Computed values

Compound, Symmetry, Case, Method, Remark, Result
trigonal BaGeTeO₆, "P312, No. 149", "Sb-on-Ge substitution, under the most favorable growth conditions for the defect", r2SCAN with HSE06 band edges, further charges may be stable, "defect formation energy ΔHD,q (q = +1, EF = EV) -2.82 eV; defect formation energy ΔHD,q (q = -1, EF = EV) 6.21 eV"
rutile (titania), -, "Al-on-Ti substitution, under the most favorable growth conditions for the defect", r2SCAN with HSE06 band edges, further charges may be stable, "defect formation energy ΔHD,q (q = -1, EF = EV) 1.93 eV"
antimonselite (antimony(III) selenide), -, "P-on-Sb substitution, growth environment most conducive to this defect, lattice site 4c (0.03, 0.25, 0.17)", r2SCAN+rVV10 with HSE06 band edges, further charges may be stable, "defect formation energy ΔHD,q (q = +2, EF = EV) 0.09 eV; defect formation energy ΔHD,q (q = 0, EF = EV) 0.37 eV; defect formation energy ΔHD,q (q = -1, EF = EV) 1.98 eV; defect formation energy ΔHD,q (q = -2, EF = EV) 2.90 eV"
B1 barium monoselenide, -, "F-on-Se substitution, under the most favorable growth conditions for the defect", r2SCAN+rVV10 with HSE06 band edges, -, "defect formation energy ΔHD,q (q = +1, EF = EV) -1.74 eV; defect formation energy ΔHD,q (q = 0, EF = EV) 1.03 eV"
wurtz-stannite CZSiS, -, "Zn-on-Cu antisite defect, under the most favorable growth conditions for the defect", r2SCAN with HSE06 band edges, -, "defect formation energy ΔHD,q (q = +1, EF = EV) -0.43 eV; defect formation energy ΔHD,q (q = -1, EF = EV) 4.44 eV"
rhombohedral RbYS₂, "R-3m, No. 166", "P-on-S substitution, under the most favorable growth conditions for the defect", r2SCAN+rVV10 with HSE06 band edges, -, "defect formation energy ΔHD,q (q = +3, EF = EV) -0.22 eV; defect formation energy ΔHD,q (q = +2, EF = EV) 0.20 eV; defect formation energy ΔHD,q (q = +1, EF = EV) 0.83 eV; defect formation energy ΔHD,q (q = 0, EF = EV) 1.62 eV; defect formation energy ΔHD,q (q = -1, EF = EV) 2.98 eV"
HfZrO₄ (hafnium zirconate), "P-4m2, No. 115", "O vacancy defect, Wyckoff position 2g (0, 0.5, 0.2), chemical potential limit giving the lowest defect formation energy", r2SCAN with HSE06 band edges, further charges may be stable, "defect formation energy ΔHD,q (q = +2, EF = EV) -8.13 eV; defect formation energy ΔHD,q (q = +1, EF = EV) -3.44 eV; defect formation energy ΔHD,q (q = 0, EF = EV) 1.09 eV"
cubic BaTaF₇, "Pa-3, No. 205", "Y-on-Ba substitution, Wyckoff site 4b, x = 0.5, y = 0.5, z = 0.5, growth conditions minimizing the defect formation energy", r2SCAN with HSE06 band edges, further charges may be stable, "defect formation energy ΔHD,q (q = +1, EF = EV) -5.32 eV"
BaCaO2, Pnma, "N on O's site, site 4c at 0.22 0.25 0.48, in the growth that favours it most", r2SCAN with HSE06 band edges, -, "defect formation energy ΔHD,q (q = 0, EF = EV) 1.31 eV; defect formation energy ΔHD,q (q = -1, EF = EV) 3.44 eV"
Ag2MgSiTe4, I-42m, "P on Si's site, in the growth that favours it most", r2SCAN+rVV10 with HSE06 band edges, -, "defect formation energy ΔHD,q (q = +1, EF = EV) 1.08 eV; defect formation energy ΔHD,q (q = 0, EF = EV) 1.58 eV; defect formation energy ΔHD,q (q = -1, EF = EV) 2.52 eV"
rutile zinc difluoride, -, "S-on-F substitution, under the most favorable growth conditions for the defect", r2SCAN with HSE06 band edges, further charges may be stable, "defect formation energy ΔHD,q (q = +3, EF = EV) -2.88 eV; defect formation energy ΔHD,q (q = 0, EF = EV) 2.36 eV; defect formation energy ΔHD,q (q = -1, EF = EV) 6.02 eV"
monoclinic Ag₂HgGeTe₂S₂, "C2, No. 5", "Ni-on-Ge substitution, under the most favorable growth conditions for the defect", r2SCAN+rVV10 with HSE06 band edges, further charges may be stable, "defect formation energy ΔHD,q (q = 0, EF = EV) 1.18 eV; defect formation energy ΔHD,q (q = -1, EF = EV) 1.71 eV; defect formation energy ΔHD,q (q = -2, EF = EV) 2.56 eV; defect formation energy ΔHD,q (q = -3, EF = EV) 4.25 eV"
In3AlAs4, P-43m, "As on In's site, in the growth that favours it most", r2SCAN+rVV10 with HSE06 band edges, -, "defect formation energy ΔHD,q (q = +2, EF = EV) 0.40 eV; defect formation energy ΔHD,q (q = +1, EF = EV) 0.74 eV; defect formation energy ΔHD,q (q = 0, EF = EV) 1.48 eV; defect formation energy ΔHD,q (q = -1, EF = EV) 3.20 eV"
Nd(SO4)(OH), P21/c, "O vacancy, site 4e at 0.3 0.67 0.44, in the growth that favours it most", r2SCAN with HSE06 band edges, -, "defect formation energy ΔHD,q (q = +2, EF = EV) -4.69 eV; defect formation energy ΔHD,q (q = +1, EF = EV) -1.24 eV; defect formation energy ΔHD,q (q = 0, EF = EV) 0.56 eV; defect formation energy ΔHD,q (q = -1, EF = EV) 7.22 eV; defect formation energy ΔHD,q (q = -2, EF = EV) 15.44 eV"
Hg2CdTe3, Cc, "Hg vacancy, site 4a at 0 0.08 0, in the growth that favours it most", r2SCAN+rVV10 with HSE06 band edges, further charges may be stable, "defect formation energy ΔHD,q (q = +2, EF = EV) 1.76 eV; defect formation energy ΔHD,q (q = 0, EF = EV) 1.37 eV; defect formation energy ΔHD,q (q = -2, EF = EV) 1.61 eV"
Na2Ca3Si6O16, P-1, "N on O's site, site 2i at 0.28 0.02 0.54, in the growth that favours it most", r2SCAN with HSE06 band edges, -, "defect formation energy ΔHD,q (q = +1, EF = EV) 3.20 eV; defect formation energy ΔHD,q (q = 0, EF = EV) 2.60 eV; defect formation energy ΔHD,q (q = -1, EF = EV) 5.03 eV"
Si (elemental silicon), -, "substitutional Ce, under the most favorable growth conditions for the defect", r2SCAN with HSE06 band edges, -, "defect formation energy ΔHD,q (q = +2, EF = EV) 3.91 eV; defect formation energy ΔHD,q (q = +1, EF = EV) 3.57 eV; defect formation energy ΔHD,q (q = 0, EF = EV) 4.35 eV; defect formation energy ΔHD,q (q = -1, EF = EV) 5.26 eV; defect formation energy ΔHD,q (q = -2, EF = EV) 6.72 eV"
hexagonal perovskite Ba₅Ta₄O₁₅, -, "O vacancy defect, 6i site at (0.16, 0.84, 0.39), under the growth conditions most favorable for the defect", r2SCAN with HSE06 band edges, further charges may be stable, "defect formation energy ΔHD,q (q = +2, EF = EV) -6.53 eV; defect formation energy ΔHD,q (q = +1, EF = EV) -2.89 eV"
orpiment (diarsenic trisulfide), -, "N-on-S substitution, 4e position (0.39, 0.62, 0.9), grown under conditions most conducive to this defect", r2SCAN+rVV10 with HSE06 band edges, -, "defect formation energy ΔHD,q (q = +1, EF = EV) 2.59 eV; defect formation energy ΔHD,q (q = 0, EF = EV) 3.03 eV; defect formation energy ΔHD,q (q = -1, EF = EV) 3.83 eV"
monoclinic La₂Zr₂O₇ (lanthanum zirconium oxide), "C2/m, No. 12", "Al-on-Zr substitution, under the most favorable growth conditions for the defect", r2SCAN with HSE06 band edges, further charges may be stable, "defect formation energy ΔHD,q (q = +1, EF = EV) 1.38 eV; defect formation energy ΔHD,q (q = 0, EF = EV) 2.46 eV; defect formation energy ΔHD,q (q = -1, EF = EV) 3.57 eV"
monoclinic Ba(BF₄)₂ (barium tetrafluoroborate), "C2/m, No. 12", "K-on-Ba substitution, under the most favorable growth conditions for the defect", r2SCAN with HSE06 band edges, further charges may be stable, "defect formation energy ΔHD,q (q = 0, EF = EV) 0.42 eV; defect formation energy ΔHD,q (q = -1, EF = EV) 3.27 eV"
AgGaS2, Pna21, "Ag on Ga's site, in the growth that favours it most", r2SCAN with HSE06 band edges, -, "defect formation energy ΔHD,q (q = -1, EF = EV) 2.16 eV; defect formation energy ΔHD,q (q = -2, EF = EV) 3.69 eV"
orthorhombic KF·2H₂O, "Pmc2₁, No. 26", "H vacancy defect, Wyckoff site 2b, x = 0.5, y = 0.27, z = 0.71, growth conditions minimizing the defect formation energy", r2SCAN+rVV10 with HSE06 band edges, -, "defect formation energy ΔHD,q (q = 0, EF = EV) 2.12 eV; defect formation energy ΔHD,q (q = -1, EF = EV) 5.51 eV"
orthorhombic Au₂O(SeO₃)₂, "Pba2, No. 32", "interstitial Li atom, in equilibrium with the competing phases the host would decompose into", r2SCAN+rVV10 with HSE06 band edges, further charges may be stable, "defect formation energy ΔHD,q (q = +1, EF = EV) -0.46 eV; defect formation energy ΔHD,q (q = -1, EF = EV) 4.89 eV"